Calculated properties

| formula | symmetry | functional | result |
|---|---|---|---|
| ZnMgBa | No. 14 | r2SCAN meta-GGA | plasma frequency 2.08 eV; rms Fermi velocity 2.83 ×10⁵ m/s; resistivity times mean free path 35.5 ×10⁻¹⁶ Ω m²; lowest plasma frequency 1.88 eV; highest plasma frequency 2.22 eV; resistivity times mean free path along best axis 31.4 ×10⁻¹⁶ Ω m² |
| SnZn2BaSi | No. 107 | r2SCAN meta-GGA | interband ε2 (3 eV) 18; interband ε2 (5 eV) 5.8 |